Computed values

| crystal | symmetry | case | theory | result |
|---|---|---|---|---|
| InGa4P2As3 | R3m | -2.4% biaxial strain in the (0001) plane | MACE-MPA-0 (machine-learned potential) | lowest zone-centre optic mode frequency (negative when imaginary) 39.20 1/cm |
| CsCl-type IrAl | - | -0.75% uniaxial strain along [001] | r2SCAN | lowest zone-centre optic mode frequency (negative when imaginary) 295.7 1/cm |
| pyrite-type MgO2 | - | -4.5% biaxial strain in the (001) plane | optB88-vdW | lowest zone-centre optic mode frequency (negative when imaginary) 203.4 1/cm |
| InCu2Sn4 | R-3m | - | PBEsol | lowest zone-centre optic mode frequency (negative when imaginary) 54.12 1/cm |
| In2AlNSb2 | P3m1 | - | PBEsol | lowest zone-centre optic mode frequency (negative when imaginary) 27.59 1/cm |
| RhCo4 | R-3m | - | PBEsol | lowest zone-centre optic mode frequency (negative when imaginary) 87.60 1/cm |
| Sb2GaN2As | P3m1 | on the lattice of In2GaN2As | PBEsol | lowest zone-centre optic mode frequency (negative when imaginary) -27.40 1/cm |
| NaBiSeTe | R3m | - | PET-MAD-S 1.6+D3(BJ) (machine-learned potential) | lowest zone-centre optic mode frequency (negative when imaginary) 68.07 1/cm |
| HfIr | P4/mmm | on the lattice of NbIr | HSE06 | lowest zone-centre optic mode frequency (negative when imaginary) 135.2 1/cm |
| Li2HgI4 | I-42m | at 0.5 GPa | PBEsol+D3(BJ) | lowest zone-centre optic mode frequency (negative when imaginary) 33.82 1/cm; average high-frequency dielectric constant 5.045; static refractive index n(0) averaged over directions 2.246; birefringence Δn (ne − no) -0.103 |
| In3SbS2 | Immm | at 0.5 GPa | HSE06 | lowest zone-centre optic mode frequency (negative when imaginary) -69.41 1/cm |
| Sc2GaN3 | Cmcm | - | PBEsol | lowest zone-centre optic mode frequency (negative when imaginary) 73.81 1/cm |